Formula  Symmetry  System  Functional  Remark  Result
monoclinic C7H2BrCl2N  P2_1/c, #14  -  r²SCAN+rVV10  -  ΔE(VB1–VB2) 0.00 eV
orthorhombic Al3 Ca1 La1 O7  Cmm2, #35  -  DFT-r2SCAN  -  position of the strongest infrared absorption band 777 cm^-1; absolute infrared intensity of the most intense band 1193 km/mol; total infrared intensity 8051 km/mol; frequency of the highest polar LO mode 947 cm^-1
AlSiTe  R-3m  at 600 K  r²SCAN+rVV10  -  lattice thermal conductivity 10 W/(m·K); phonon thermal conductivity of the isotopically pure crystal 10 W/(m·K); lattice thermal conductivity at a grain size of 100 nm 6.1 W/(m·K); phonon thermal diffusivity 6.7 mm²/s; constant-volume volumetric heat capacity ρc_v 1.48 MJ/(m³ K); C_v-weighted anharmonic phonon linewidth as % of frequency 1.2
monoclinic As2 S1 Te2  P2_1/c, #14  -  DFT-HSE06  -  theoretical lowest direct bandgap 1.59 eV; theoretical E_gap with SO coupling 1.49 eV
tetragonal Rb2 Sn1 Sr1 Te4  I-42m, #121  -  DFT-PBEsol  doubtful  directionally averaged hole effective mass (harmonic mean) 1.319 m_e
Fr3Lu(PO4)2  P-3m1  -  DFT-r2SCAN  -  ⟨q_Bader⟩(Fr) 0.88 e; ⟨q_Bader⟩(Lu) 2.33 e; ⟨q_Bader⟩(P) 3.85 e; ⟨q_Bader⟩(O) -1.59 e
tetragonal Cd1 Cl2 F1 Rb1  P4/mmm, #123  -  r²SCAN+rVV10  -  conduction-band effective mass 0.34 m_e
triclinic Cu1 F6 V1  P-1, #2  -  GW (G0W0@r²SCAN)  -  energy separation between the spin-up and spin-down valence band maxima 1.48 eV; absolute energy difference between the majority- and minority-spin CBMs 1.00 eV; QP weight at the VBM 0.60; quasiparticle weight at the conduction band minimum 0.57
monoclinic Ge4 Si1 Sn3  Cm, #8  at 1 GPa  DFT-HSE06  -  V/N 26.5 Å³/atom
monoclinic Cd4 S7 Te1 Zn4  Pm, #6  substitutional Al on the Zn site (Al(Zn)) (site 1 of 4), 1 in 8  PET-OMAD-S (machine-learned potential)  -  ΔE_sub -0.20 eV
Mg2ZnO3  P-3m1  Al on Zn's site, in the growth that favours it most  r²SCAN with HSE06 band edges  -  formation energy with the Fermi level at midgap -0.25 eV
monoclinic Hf2 Mg3 N6 Zr1  C2/m, #12  -  DFT-r2SCAN  -  Zr a-axis RMS displacement at 298 K 0.052 angstrom; u_rms(Zr) along b at 298 K 0.052 angstrom; Zr c-axis RMS displacement at 298 K 0.061 angstrom; N a-axis RMS displacement at 298 K 0.061 angstrom; u_rms(N) along b at 298 K 0.061 angstrom; N c-axis RMS displacement at 298 K 0.062 angstrom